Y6AsTe2Se3 (C2/m) by r²SCAN+rVV10 -> elastic constant (C44) 60.1 GPa, elastic constant (C55) 62.6 GPa, elastic constant (C66) 39.0 GPa, elastic constant (C15) -24.3 GPa, elastic constant (C25) 23.3 GPa, elastic constant (C35) -1.1 GPa
LaY3S6 (P2_1/m, No. 11) by an optimally tuned hybrid (PBE-based, with a spin-orbit correction) -> theoretical excess of the least direct gap over the band gap, by the optimally tuned hybrid 0.00 eV
rhodium silicide (P2_1/c, No. 14) by r²SCAN -> nearest neighbours (Rh–Si) 2.40 Å
La3Al on top of Al2O3 by r²SCAN with HSE06 band edges (remark: a learned potential made the glass; doubtful) -> hole barrier 5.00 eV
NiPd6Cu (C2/m, No. 12) by r²SCAN + spin-orbit coupling -> spin magnetisation 0.26 T
Ca2MnPd4As3 (P-4m2, No. 115) by r²SCAN -> largest spin moment within a sphere 4.16 μB
Fe8Co (I4/mmm, No. 139) by PBEsol -> plasma energy (carriers by spin, majority) 5.0 eV, states at Fermi level (carriers by spin, majority) 0.61 per eV per atom, electron phonon coupling lambda (carriers by spin, majority) 0.24, transport electron phonon coupling (carriers by spin, majority) 0.26, plasma energy (carriers by spin, minority) 3.4 eV, states at Fermi level (carriers by spin, minority) 0.28 per eV per atom
Pr3Sn (Pm-3m, No. 221) by r²SCAN -> bulk modulus 47 GPa
MnCrVO4 (Imma, No. 74) by HSE06 -> theoretical band gap 2.64 eV
SrCaSc4O8 (F-43m, No. 216), biaxial ε∥ = +2.25%, (110) plane by PBEsol -> lowest optical phonon at the zone centre (negative if imaginary) 144.2 cm⁻¹
cubic yttrium(III) oxide (Ia-3, No. 206) by r²SCAN -> distance to the next valence band 0.00 eV
NiCu3 (Pm-3m, No. 221), dilute limit of Mg doping by r²SCAN (remark: it replaces Cu; with a chemical potential of 0.0 eV for the replaced atom) -> heat of solution from its element -0.30 eV
CaGd2O4 (Pnma, No. 62), T = 300 K by r²SCAN -> median speed (heat carriers along the worst direction) 1.9 km/s, median lifetime (heat carriers along the worst direction) 9.5 ps
scheelite-type calcium molybdate (I4_1/a, No. 88), Cl_O, at the chemical potential limit most favorable to the defect by r²SCAN with HSE06 band edges (remark: further charges may be stable) -> formation energy with Fermi level in mid gap 1.24 eV
Ir2CoPdSi2 (P3m1, No. 156), biaxial ε∥ = -2%, (0001) plane by SOGGA -> net magnetic moment 0.12 μB/atom
Y2Sc2C (P-3m1, No. 164) by r²SCAN -> states at the Fermi level 0.54 per eV per atom
YScS2 (R-3m, No. 166) by r²SCAN -> permittivity at 633 nm (ε1) -6.7, permittivity at 633 nm (ε2) 2.1
Y2Mg3Cu9 (C222, No. 21) by r²SCAN -> interband ε2 (0.5 eV) 85, interband ε2 (0.75 eV) 51, interband ε2 (1 eV) 47, interband ε2 (1.25 eV) 34, interband ε2 (1.5 eV) 24, interband ε2 (2 eV) 11
MgBeSn2P4 (I-4) by r²SCAN -> electrons per atom (filled shells, Sn 5s) 1.3, band centre from the valence band top (filled shells, Sn 5s) -7.95 eV, electrons per atom (filled shells, Sn 5p) 2.2, electrons per atom (filled shells, P 3p) 3.9, band centre from the valence band top (filled shells, P 3p) -2.47 eV
PbFe2Cl8 (C2/m, No. 12) by r²SCAN+U+rVV10 shifted to the HSE06 gap -> refractive index at 589 nm (along b) 1.90, refractive index at 589 nm (at 38° from c) 2.04, refractive index at 589 nm (at 24° from a) 2.12
K2NaAlP2 (Ibam, No. 72) by r²SCAN -> volume 25.2 Å³/atom
PaS3 (P2_1/m, No. 11) by r²SCAN+rVV10 shifted to the HSE06 gap -> refractive index at long wavelengths 3.16, electronic permittivity 9.96, refractive index at 589 nm 4.24, birefringence at long wavelengths 0.723, birefringence at 589 nm 1.829, onset of direct absorption at 1 per μm 1.92 eV
NaAg2TcF8 (P2/m, No. 10) by r²SCAN+rVV10 -> mean Bader charge (Na) 0.91 e, mean Bader charge (Ag) 1.05 e, mean Bader charge (Tc) 2.42 e, mean Bader charge (F) -0.68 e
o-Ni4B3, (301) facet, spin-unpolarized by r²SCAN -> surface energy 2.49 J/m2
Hf4AgZn (P4/mmm) by r²SCAN -> volume 20.0 Å³/atom
WMoO6 (Amm2, No. 38), Vac_Mo by r²SCAN with HSE06 band edges (remark: From another starting structure this defect rearranged the whole cell, so a lower form exists, its energies are upper limits, and its levels may be wrong) -> unpaired electrons (charge +1) 1, unpaired electrons (charge 0) 0.00, unpaired electrons (charge -1) 1, unpaired electrons (charge -2) 2, unpaired electrons (charge -6) 0.00
InCuHfSe3 (Cmcm), Zn substituting for In, 1 in 6 by PBEsol (remark: doubtful) -> substitution energy 1.07 eV
Ti4SnC2P (P-6m2, No. 187) by r²SCAN -> electrons per atom (filled shells, Ti 3d) 2.8, band centre from the Fermi level (filled shells, Ti 3d) -2.54 eV, electrons per atom (filled shells, Sn 5s) 1.5, band centre from the Fermi level (filled shells, Sn 5s) -7.66 eV, electrons per atom (filled shells, Sn 5p) 2.9, electrons per atom (filled shells, C 2p) 3.4
Hf2IrGa3 (Cm) by r²SCAN -> formation energy -0.65 eV/atom
CsMn(CN)3 (Fm-3m, No. 225), T = 600 K by r²SCAN -> median speed (heat carriers) 3.8 km/s
BaCu3Sn4O12 (Im-3, No. 204) by r²SCAN+U -> volume 11.6 Å³/atom
ZnSc2O (R-3m, No. 166), fixed MgSc2O cell by HSE06 -> density of states within about 0.2 eV of the Fermi level 0.525 states/eV per atom, mean Fermi velocity 4.290 10⁵ m/s, shear modulus (Hill average) 45.74 GPa, Young's modulus (Hill average) 108.1 GPa, elastic constant C11 152.2 GPa, elastic constant C12 32.60 GPa